{"formula": "Cr4MnCoS8", "sg": "F-43m, no. 216", "xc": "DFT (r2SCAN)", "effective valence band density of states (300 K) [cm^-3]": 5.6e+20, "spacing between the uppermost valence band and the next one of like spin [eV]": 0.00, "absolute energy difference between the majority- and minority-spin VBMs [eV]": 0.38}
{"formula": "VAg3F8", "sg": "C222, no. 21", "xc": "DFT (r2SCAN)", "effective valence band density of states (300 K) [cm^-3]": 8.4e+19, "spacing between the uppermost valence band and the next one of like spin [eV]": 0.09, "absolute energy difference between the majority- and minority-spin VBMs [eV]": 0.04}
{"formula": "Pu3K3GeS8", "sg": "R-3m, no. 166", "xc": "r2SCAN+rVV10", "effective valence band density of states (300 K) [cm^-3]": 8.6e+20, "spacing between the uppermost valence band and the next one of like spin [eV]": 0.03, "absolute energy difference between the majority- and minority-spin VBMs [eV]": 0.04}
{"formula": "Pu2CrK3S6", "sg": "C2/m, no. 12", "xc": "DFT (r2SCAN)", "effective valence band density of states (300 K) [cm^-3]": 6.3e+19, "spacing between the uppermost valence band and the next one of like spin [eV]": 0.03, "absolute energy difference between the majority- and minority-spin VBMs [eV]": 1.64}
{"formula": "FeZnRbCs5O5", "sg": "Cm, no. 8", "xc": "r2SCAN+U", "effective valence band density of states (300 K) [cm^-3]": 1e+21, "spacing between the uppermost valence band and the next one of like spin [eV]": 0.11, "absolute energy difference between the majority- and minority-spin VBMs [eV]": 0.22}